Computed values

Within r2SCAN meta-GGA, Ba2PuO5(OH) (No. 1) is found to have a valence-band effective DOS at 300 K of 2.7e+20 per cm³, an energy separation to the next valence band of the same spin of 0.15 eV and an absolute VBM↑–VBM↓ separation of 0.13 eV. Cs3TlV2Br9 (No. 12) was studied in HSE06 hybrid DFT, where its largest sphere-integrated V moment magnitude equals 2.52 Bohr magnetons. BaIn2As2O7 (No. 155) was studied in r2SCAN meta-GGA, where its formation energy from the elements equals -1.78 eV per atom. LaPtIn3 (No. 107) (-2% biaxial strain in the (001) plane) was studied in PET-OMAD-S (machine-learned potential), where its lowest optical phonon frequency at Γ (imaginary shown as negative) equals 46.95 cm^-1. U2PuO6 (No. 71) was studied in r²SCAN+U shifted to the HSE06 gap, where its theoretical blueshift of the absorption onset from the bandgap equals 0.11 eV, its photon energy at which the direct absorption coefficient reaches 10 μm⁻¹ equals 1.04 eV, its absorption coefficient at 589 nm from direct transitions equals 5.3 per μm and its ideal solar conversion efficiency of a 0.5 micron thick PV cell without phonon-assisted absorption equals 26.5 %. CuInSn (R-3m) was studied in r²SCAN+SOC (remark: doubtful: it includes the strain energy of another functional's geometry), where its formation energy from the elements equals -0.01 eV per atom. Negative charge carriers (e⁻) in MoTe4Br (No. 2) was studied in HSE06+SOC, where its maximum S²σ/τ at 300 K equals 15 ×10¹⁰ W/(m K² s), its maximum S²σ/τ at 600 K equals 34 ×10¹⁰ W/(m K² s) and its maximum S²σ/τ at 900 K equals 43 ×10¹⁰ W/(m K² s). CsK(SH)2 (No. 6) was studied in r²SCAN+SOC, where its E_g (r2SCAN+SOC) equals 3.60 eV. Within r2SCAN meta-GGA, Pd3Bi4 (C2/m) is found to have a width of the photon-energy range with hyperbolic dispersion of 0.00 eV and an average imaginary part of the interband relative permittivity (800–2500 nm) of 49. Hf4RhIn (No. 123) was studied in r2SCAN meta-GGA (remark: without LO-TO splitting), where its highest optical phonon frequency at Γ equals 170 cm^-1. P-type carriers in BaTi5O11 (No. 14) was studied in r²SCAN+SOC, where its S at carrier concentration 1e+18 cm⁻³ and T = 600 K equals 735 μV/K, its S at carrier concentration 1e+19 cm⁻³ and T = 600 K equals 537 μV/K, its S at carrier concentration 1e+20 cm⁻³ and T = 600 K equals 340 μV/K and its S at carrier concentration 1e+21 cm⁻³ and T = 600 K equals 150 μV/K. Rb3Sb2Br9 (No. 164) was studied in r²SCAN+SOC, where its spin splitting ΔE_VB equals 0.00 meV, its spin-splitting coefficient α_VB equals 0.00 eV Å, its spin splitting Δ_CB equals 0.00 meV and its coefficient α of the linear-in-k spin splitting in the conduction band equals 0.00 eV Å. Within r2SCAN meta-GGA, Ti4RhPt3 (No. 6) is found to have a compression modulus of 182 GPa. Within r2SCAN meta-GGA, the point defect S_P^× in CuPS (No. 62) (24-atom cell, from the pure elements) is found to have an E_form of 1.31 eV. Within r2SCAN meta-GGA, HgCd4STe4 (R3m) (+0.8% biaxial strain in the (0001) plane) is found to have a theoretical E_g (direct) of 0.338 eV. TiPtAg2 (No. 11) (on the lattice of TiPtCo2) was studied in r²SCAN+rVV10, where its electronic density of states near the Fermi level (within about 0.2 eV) equals 0.532 states/eV per atom. MgAu3Ge (No. 2) was studied in r2SCAN meta-GGA, where its average Bader volume of Mg equals 5.8 Å3, its average Bader volume of Au equals 22.3 Å3 and its average Bader volume of Ge equals 16.3 Å3. Within r²SCAN+rVV10, BiSb3S6 (No. 11) is found to have an elastic modulus c44 of 12.2 GPa, an elastic modulus c55 of 15.1 GPa, an elastic modulus c66 of 28.5 GPa, an elastic modulus c15 of 9.2 GPa, an elastic modulus c25 of 8.9 GPa and an elastic modulus c35 of 0.4 GPa. HgBe2Se3 (No. 20) was studied in r²SCAN+rVV10, where its hydrogenic donor binding energy equals 23.1 meV, its effective donor Bohr radius a_D equals 27.2 angstrom and its static permittivity ε_s in the screened Coulomb potential of a point charge equals 11.5. ZnO(10-10) on a KCuO2(110) substrate was studied in r²SCAN+rVV10 with HSE06 band edges, where its E_v(film) - E_v(substrate) equals 1.17 eV and its E_c(film) - E_c(substrate) equals 0.753 eV. HfRuSn (No. 189) was studied in r2SCAN meta-GGA, where its shortest Ru–Sn distance equals 2.70 angstrom and its shortest Hf–Ru distance equals 2.88 angstrom. Within r²SCAN+rVV10 with HSE06 band edges, O on Cl's site in TaI2Cl2 (Immm) (in equilibrium with the phases into which the crystal would decompose) is found to have a defect formation energy E^f for a mid-gap Fermi level of 1.87 eV. Within r²SCAN+rVV10 with HSE06 band edges, Te vacancy in CdZn2Te3 (Cc) (site 4a at 0.13 0.26 0.87, in the growth that favours it most) (remark: further charges may be stable) is found to have a formation energy E_f of the defect with charge -4 for a Fermi level at the top of the valence band of 9.78 eV. NiWO(PO4)2 (No. 62) was studied in r²SCAN+U, where its elastic shear modulus equals 32.6 GPa, its Young's modulus of elasticity equals 77.5 GPa, its transverse contraction ratio equals 0.19, its density ρ equals 4.32 g/cm3, its bulk modulus B equals 26.0 GPa and its A_U equals 4.6. fergusonite LuNbO4 was studied in r2SCAN meta-GGA, where its formation energy from the elements equals -3.43 eV per atom. Within r2SCAN meta-GGA, MgHfTa (Cmme) is found to have a PDOS(E_F) of hafnium 5d orbitals per eV per atom of Hf of 1.09 and a PDOS(E_F) of tantalum 5d orbitals per eV per atom of Ta of 0.99. Within r²SCAN-L, Ba4TiRuO8 (Cmmm) (on the lattice of Sr4TiRuO8) is found to have an electronic density of states near the Fermi level (within about 0.4 eV) of 0.216 states/eV per atom, a spin polarization near E_F of -96.17 % and a largest local spin magnetic moment μ_spin of 1.326 Bohr magnetons. Within GGA-PBEsol, Hf3ZrO8 (No. 115) (-1.5% biaxial strain in the (100) plane) is found to have a lowest optical phonon frequency at Γ (imaginary shown as negative) of 32.47 cm^-1. CaInGa (P63mc) was studied in r2SCAN meta-GGA, where its electron occupation of the 5s subshell per indium atom equals 1.1, its centre of gravity of the occupied In 5s states with respect to the Fermi energy equals -6.36 eV, its electron occupation of the 5p subshell per indium atom equals 2.5, its centre of gravity of the occupied In 5p states with respect to the Fermi energy equals -2.94 eV, its electron occupation of the 4s subshell per gallium atom equals 1.2 and its centre of gravity of the occupied Ga 4s states with respect to the Fermi energy equals -6.84 eV. Within HSE06 hybrid DFT, Mg3CdB8 (No. 191) is found to have an atomic volume of 9.9 Å^3/atom. Within r2SCAN meta-GGA, the (001) surface of Hf5Si4 (P41212) (ending in Hf over Si) is found to have an electron work function of 4.20 eV. Within a learned potential, amorphous Si0.81Ta0.19O1.323N0.515 is found to have a density ρ of 3.569 g/cm3, a total atomic number density of 71.33 atoms/nm³ and an average cation coordination number of 4.175.